1. MoTiN2 (R3m): PET-MAD-S 1.6 (machine-learned potential) volume of the unit cell (hexagonal axes, Z = 3) 141.9 Å³, volume per atom 11.82 Å³
2. orthorhombic SrCaCl4 (Cmmm): DFT (PBEsol) unit cell volume (12 atoms) 361.6 Å³, volume per atom 30.13 Å³
3. monoclinic AgBiBr4 (P2/m): r2SCAN+rVV10 unit-cell volume (Z = 1) 186.2 Å³
4. orthorhombic LaTiNO2 (Pmma): MACE-MPA-0 (machine-learned potential) unit-cell volume 124.8 Å³, number of atoms in the cell 10